Computed values

At the SevenNet-0 (machine-learned potential) level, tetragonal LiCd2InS4 [I-42m] shows a cell volume of 396.8 Å³, a number of formula units Z of 2 and a volume per atom of 24.80 Å³. At the DFT-r2SCAN level, cubic GaCr5Se8 [F-43m] shows a cell volume of 1195 Å³ and a number of formula units Z of 4. At the SevenNet-0 (machine-learned potential) level, SnSi3CGe3 [Cm] shows a cell volume of 317.4 Å³, a number of atoms in the cell of 16 and a volume per atom of 19.84 Å³. At the DFT-r2SCAN level, tetragonal TiCu3 [P4/mmm] (remark: doubtful) shows a cell volume (4 atoms) of 52.37 Å³ and a volume per atom of 13.09 Å³. At the DFT (LDA) level, rhombohedral Sn2O3H2 [R-3] shows a cell volume (hexagonal axes, 84 atoms) of 1030 Å³. At the DFT-PBEsol level, B2 RuZr [Pm-3m] shows a cell volume of 33.72 Å³, a number of atoms in the cell of 2 and a volume per atom of 16.86 Å³. According to r2SCAN+rVV10, tetragonal Pt2SeS [P-4m2] has a cell volume (4 atoms) of 79.40 Å³. According to MACE-MPA-0 (machine-learned potential), orthorhombic V2Pt3Pd [Cmmm] has a cell volume (12 atoms) of 176.5 Å³. According to r2SCAN+U, TlBaMoF6 [P-31c] has a cell volume of 324.0 Å³ and a number of atoms in the cell of 18. At the DFT-PBEsol level, Ti3Mo2Ru5 [P4/mmm] shows a cell volume (10 atoms) of 142.4 Å³. At the PET-OMAD-S (machine-learned potential) level, cubic LiZn [Fd-3m] shows a cell volume of 221.9 Å³ and a number of formula units Z of 8. At the DFT-PBE level, WO3 [Pm-3m] shows a cell volume (Z = 1) of 56.01 Å³ and a volume per atom of 14.00 Å³. According to DFT-r2SCAN, triclinic Y6PbGe3Si4 [P1] has a cell volume of 310.4 Å³ and a number of formula units Z of 1. At the GFN1-xTB (tight binding) level, InGa4As5 [I-4m2] shows a cell volume (20 atoms) of 484.9 Å³. According to DFT-r2SCAN, orthorhombic URhGa2 [Cmcm] has a cell volume of 289.9 Å³, a number of formula units Z of 4 and a volume per atom of 18.12 Å³. At the MACE-MPA-0 (machine-learned potential) level, hexagonal LiIO3 [P63] shows a cell volume (10 atoms) of 138.7 Å³. According to r2SCAN+SOC, orthorhombic RbLiBr2 [Immm] has a cell volume (16 atoms) of 504.6 Å³. At the DFT-r2SCAN level, trigonal MgNb2O4 [P-31m] shows a cell volume (Z = 3) of 234.2 Å³ and a volume per atom of 11.15 Å³. According to DFT-r2SCAN, monoclinic Sb4SSe5 [C2/m] (remark: doubtful) has a cell volume of 588.4 Å³ and a number of formula units Z of 2. At the DFT-r2SCAN level, Sr6PdAu2N [P21/c] shows a cell volume (Z = 2) of 614.6 Å³. At the rigid-ion Morse (force field) level, Ruddlesden–Popper Sr3Ti2O7 [I4/mmm] shows a cell volume of 315.0 Å³, a number of formula units Z of 2 and a volume per atom of 13.12 Å³. At the DFT-r2SCAN level, Li2As [P-62c] shows a cell volume of 280.6 Å³ and a number of formula units Z of 6. At the DFT-r2SCAN level, tetragonal Mo3SiB2 [I-4m2] shows a cell volume of 275.8 Å³ and a number of formula units Z of 4. According to DFT-r2SCAN, tetragonal Sc3Ni2Rh [P4/mmm] has a cell volume of 95.52 Å³ and a number of formula units Z of 1. According to DFT-r2SCAN, hexagonal Y5Si3 [P63/mcm] has a cell volume (16 atoms) of 396.2 Å³. According to DFT-r2SCAN, BeSnP2 [I-42d] has a cell volume of 318.4 Å³ and a number of atoms in the cell of 16. At the DFT-HSE06 level, orthorhombic Ca4SiGeO8 [Cmmm] shows a cell volume of 311.2 Å³, a number of formula units Z of 2 and a volume per atom of 11.11 Å³. According to DFT-r2SCAN, tetragonal Li2CuSbS4 [I-4] has a cell volume of 334.7 Å³, a number of atoms in the cell of 16 and a volume per atom of 20.92 Å³. According to BEEF-vdW, rhombohedral Li4SrP2 [R-3m] has a cell volume (hexagonal axes) of 371.2 Å³ and a number of formula units Z of 3. According to r2SCAN+rVV10, NaZnGaBr4 [P21/m] has a cell volume of 396.1 Å³, a number of atoms in the cell of 14 and a volume per atom of 28.29 Å³. According to PET-MAD-S 1.6 (machine-learned potential), tetragonal Sr4Pt2Cd6AlGa7 [I-42m] has a cell volume of 898.4 Å³ and a number of atoms in the cell of 40. At the MACE-MPA-0 (machine-learned potential) level, tetragonal Zn3Se2Te [I-4m2] shows a cell volume of 308.8 Å³ and a number of atoms in the cell of 12.